DFT results

crystal & symmetry & case & functional & average in-plane stress (σ$_{xx}$ + σ$_{yy}$)/2 (tensile > 0) [GPa] \\
\hline
tetragonal InBi & P4/nmm, no. 129 & -2.4% isotropic strain within the (100) plane & DFT (PBEsol) & -1.071 \\